* Al7BN8 (Cm, No. 8): r2SCAN meta-GGA magnetic moment 0.00 μB per formula unit
* Sc4Pt3Cu (Pm, No. 6): r2SCAN meta-GGA total magnetic moment 0.00 μB/formula unit
* lithium magnesium orthophosphate (Pna21, No. 33): r2SCAN+rVV10 magnetic moment 0.00 μB per formula unit
* TaRuAlCo (Pmmm, No. 47): LDA (VWN) total magnetic moment per formula unit 0.47 μB
* Y4RuAl (C2/c, No. 15): r2SCAN meta-GGA total spin moment 0.35 μB per formula unit
* Pb2MgO3 (Pnma, No. 62): r2SCAN meta-GGA magnetic moment 0.00 μB/formula unit
* AgAl3P2Te2 (P-4m2, No. 115): r2SCAN+rVV10 net moment 0.00 μB/formula unit
* Zn5TeSe4 (I-4m2, No. 119): r2SCAN meta-GGA magnetic moment 0.00 μB/formula unit
* Cs4GeBr3Cl3 (R3c, No. 161): r2SCAN+rVV10 magnetic moment 0.00 μB per formula unit
* vanadium(III) oxide hydroxide (Pc, No. 7): r2SCAN+U+rVV10 magnetic moment 0.00 μB per formula unit
* Sc3Te4 (C2/m): r2SCAN+rVV10 total magnetic moment 0.00 μB per formula unit
* Co5Al6 (Immm, No. 71): DFT (PBEsol) magnetic moment 0.00 μB per formula unit
* SrLaV2O6 (P1, No. 1): r2SCAN+U total magnetic moment per formula unit 0.00 μB
* CoVSe2 (P-4m2, No. 115): r2SCAN+rVV10 net moment 0.00 μB/formula unit
* lithium fluoride (R3m, No. 160): r2SCAN meta-GGA net magnetic moment 0.00 μB per formula unit
* Ba2TiMnO6 (P4/mmm, No. 123): DFT (PBE) (remark: not the ground state) total spin moment 3.00 μB per formula unit
* CoRhF6 (R-3, No. 148): HSE06 hybrid DFT net magnetisation 4.0 μB per formula unit
* IrCo3 (P-6m2): revTPSS total spin moment 5.40 μB per formula unit
* K2NiF4-type Ba2RuO4 (I4/mmm): r2SCAN meta-GGA (remark: the magnetic order is undecided) net moment per formula unit 2.04 μB
* La4Zn3O9 (Pnma, No. 62): r2SCAN meta-GGA total magnetic moment 0.00 μB per formula unit
* zirconium cobalt trihydride (Cmcm, No. 63): DFT (PBEsol) (remark: other calculations of this phase find no net moment) magnetic moment per formula unit 0.53 μB
* BaSrRu2O6 (P4/mmm, No. 123): DFT (PBE) total magnetic moment per formula unit 3.77 μB
* Tl2ZnVF7 (Ima2, No. 46): PBE+U (remark: another spin order may be lower) magnetic moment 2.00 μB/formula unit
* Fe3GaSn2 (P6/mmm, No. 191): r2SCAN meta-GGA net magnetic moment 0.00 μB per formula unit
* VCo5Ni2 (Pmmm, No. 47): r2SCAN meta-GGA net moment 9.7 μB/formula unit
* YMgGe (I4/mmm, No. 139): r2SCAN meta-GGA magnetic moment 0.00 μB per formula unit
* kappa-Fe3AlC: r2SCAN meta-GGA net moment 5.78 μB/formula unit
* Y6Mg5Si4 (Immm, No. 71): r2SCAN meta-GGA net magnetisation 0.6 μB per formula unit
* ZrNb2O5 (P-1, No. 2): r2SCAN+rVV10 total magnetization per formula unit 0.00 μ_B
* BaEuTi2O5 (I4mm, No. 107): r2SCAN meta-GGA (remark: another spin order may be lower) total spin moment 7.19 μB per formula unit
* MoZr2Se6 (C2/m, No. 12): HSEsol (remark: not the ground state) net moment 2.02 μB/formula unit
* ZnWN2 (P63/mmc, No. 194): r2SCAN meta-GGA magnetic moment per formula unit 0.00 μB